Calculated properties

## PdRhO<sub>2</sub> delafossite
DFT (r2SCAN) results
closest Pd–O contact distance: 2.00 Å
closest Rh–O contact distance: 2.03 Å

## monoclinic Mg<sub>8</sub>Pd<sub>2</sub>In in C2/m, monoclinic
DFT (r2SCAN) results
closest Mg–Pd contact distance: 2.67 Å
closest Mg–In contact distance: 2.94 Å

## C12H10Br2CdN4S2 in C2/c
r²SCAN+rVV10 results
closest N–H contact distance: 1.03 Å
closest C–H contact distance: 1.08 Å
closest C–N contact distance: 1.17 Å
d<sub>NN</sub>(C–C): 1.38 Å
closest C–S contact distance: 1.64 Å
closest Cd–S contact distance: 2.64 Å

## H5 Mn1 Rb2 in P4/mmm
DFT (r2SCAN) results
closest Mn–H contact distance: 1.70 Å
closest Rb–H contact distance: 2.96 Å

## rhombohedral Sc<sub>8</sub>C<sub>3</sub>OS<sub>4</sub> in R-3m, rhombohedral
DFT (r2SCAN) results
closest Sc–C contact distance: 2.31 Å
closest Sc–O contact distance: 2.36 Å
closest Sc–S contact distance: 2.58 Å

## trigonal Cs<sub>2</sub>LaGdO<sub>4</sub> in P-3m1, trigonal
DFT (r2SCAN) results
closest Gd–O contact distance: 2.40 Å
closest La–O contact distance: 2.45 Å
closest Cs–O contact distance: 3.11 Å

## CrFe6Ge in Pm-3
DFT (r2SCAN) results
d<sub>NN</sub>(Fe–Fe): 2.29 Å
closest Cr–Fe contact distance: 2.58 Å
closest Fe–Ge contact distance: 2.59 Å

## tetragonal GdCuOSe in P4/nmm, tetragonal
DFT (r2SCAN) results
closest Gd–O contact distance: 2.27 Å
closest Cu–Se contact distance: 2.50 Å

## tetragonal BaMg<sub>2</sub>GaGe in I4mm, tetragonal
DFT (r2SCAN) results
closest Ga–Ge contact distance: 2.59 Å
closest Mg–Ge contact distance: 2.83 Å
closest Ba–Ge contact distance: 3.52 Å

## Sr4Ti3Nb2O15 in R-3m
DFT (r2SCAN) results
closest Ti–O contact distance: 1.95 Å
closest Nb–O contact distance: 1.97 Å
closest Sr–O contact distance: 2.73 Å

## Tl2PbHgCl4 in C2/m
r²SCAN+rVV10 results
closest Pb–Cl contact distance: 2.86 Å
closest Tl–Cl contact distance: 3.06 Å
closest Tl–Hg contact distance: 3.33 Å

## BaZrWO6 in P-31c
DFT (r2SCAN) results
closest W–O contact distance: 1.92 Å
closest Zr–O contact distance: 2.09 Å
closest Ba–O contact distance: 2.72 Å

## hexagonal Sc<sub>6</sub>Sn<sub>2</sub>Sb in P-62m, hexagonal
DFT (r2SCAN) results
closest Sc–Sb contact distance: 2.88 Å
closest Sc–Sn contact distance: 2.91 Å

## tetragonal TiMnIr<sub>6</sub> in P4/mmm, tetragonal
DFT (r2SCAN) results
d<sub>NN</sub>(Ir–Ir): 2.69 Å
closest Mn–Ir contact distance: 2.70 Å
closest Ti–Ir contact distance: 2.72 Å

## tetragonal ZrTi<sub>2</sub>In in P4/mmm, tetragonal
DFT (r2SCAN) results
closest Ti–In contact distance: 3.03 Å
closest Zr–Ti contact distance: 3.03 Å

## orthorhombic Y<sub>4</sub>NiIr<sub>3</sub> in Pmmm, orthorhombic
DFT (r2SCAN) results
closest Y–Ir contact distance: 2.93 Å
closest Y–Ni contact distance: 2.94 Å

## monoclinic Ac<sub>2</sub>CdMnO<sub>6</sub> in C2/m, monoclinic
r²SCAN+U results
closest Mn–O contact distance: 1.91 Å
closest Cd–O contact distance: 2.24 Å
closest Ac–O contact distance: 2.50 Å

## rhombohedral Na<sub>4</sub>Ce<sub>3</sub>TbS<sub>8</sub> in R-3m, rhombohedral
DFT (r2SCAN) results
closest Tb–S contact distance: 2.79 Å
closest Ce–S contact distance: 2.85 Å
closest Na–S contact distance: 2.95 Å

## tetragonal Zn<sub>4</sub>Al in I4/m, tetragonal
DFT (r2SCAN) results
d<sub>NN</sub>(Zn–Zn): 2.74 Å
closest Zn–Al contact distance: 2.76 Å

## orthorhombic ScCoAl<sub>3</sub> in Pnma, orthorhombic
DFT (r2SCAN) results
closest Co–Al contact distance: 2.33 Å
closest Sc–Co contact distance: 2.87 Å

## BaMoO4 in C2/m
DFT (r2SCAN) results
closest Mo–O contact distance: 1.76 Å
closest Ba–O contact distance: 2.64 Å

## monoclinic Na<sub>2</sub>YPuO<sub>4</sub> in P2/m, monoclinic
r²SCAN+U results
closest Y–O contact distance: 2.29 Å
closest Pu–O contact distance: 2.36 Å
closest Na–O contact distance: 2.51 Å

## PbMnInCl5 in C2/c
r²SCAN+U+rVV10 results
closest Mn–Cl contact distance: 2.37 Å
closest Pb–Cl contact distance: 2.80 Å
closest In–Cl contact distance: 2.90 Å

## orthorhombic Ca<sub>2</sub>Au<sub>3</sub>In<sub>4</sub>Ge<sub>2</sub> in Cmmm, orthorhombic
DFT (r2SCAN) results
closest Au–Ge contact distance: 2.47 Å
closest Au–In contact distance: 2.80 Å
closest Ca–Ge contact distance: 3.26 Å

## monoclinic Cs<sub>2</sub>MnPu<sub>2</sub>Se<sub>6</sub> in C2/m, monoclinic
r²SCAN+rVV10 results
closest Mn–Se contact distance: 2.72 Å
closest Pu–Se contact distance: 2.83 Å
closest Cs–Se contact distance: 3.57 Å

## tetragonal Hf<sub>2</sub>FePdBi<sub>2</sub> in I-42d, tetragonal
DFT (r2SCAN) results
closest Fe–Bi contact distance: 2.68 Å
closest Hf–Fe contact distance: 2.69 Å
closest Hf–Pd contact distance: 2.78 Å

## Zr12AgZn3 in P4/mmm
DFT (r2SCAN) results
closest Zr–Zn contact distance: 3.06 Å
d<sub>NN</sub>(Zr–Zr): 3.06 Å
closest Zr–Ag contact distance: 3.08 Å

## Hf2TaNbGe2 in Immm
DFT (r2SCAN) results
closest Ta–Nb contact distance: 2.72 Å
closest Hf–Ge contact distance: 2.77 Å

## monoclinic SnAsTe<sub>3</sub> in P2<sub>1</sub>/m, monoclinic
r²SCAN+rVV10 results
closest As–Te contact distance: 2.69 Å
closest Sn–Te contact distance: 2.94 Å

## monoclinic C<sub>5</sub>H<sub>6</sub>N<sub>4</sub>O in P2<sub>1</sub>, monoclinic
r²SCAN+rVV10 results
closest H–O contact distance: 1.00 Å
closest H–N contact distance: 1.01 Å
closest C–H contact distance: 1.08 Å
closest C–N contact distance: 1.30 Å

## rhombohedral Ba<sub>2</sub>Mg<sub>6</sub>ZnAl in R-3m, rhombohedral
DFT (r2SCAN) results
closest Mg–Zn contact distance: 2.62 Å
closest Mg–Al contact distance: 2.85 Å
closest Ba–Mg contact distance: 3.79 Å

## tetragonal Cr<sub>4</sub>RuIr<sub>3</sub> in I4/mmm, tetragonal
DFT (r2SCAN) results
closest Cr–Ir contact distance: 2.66 Å
closest Cr–Ru contact distance: 2.66 Å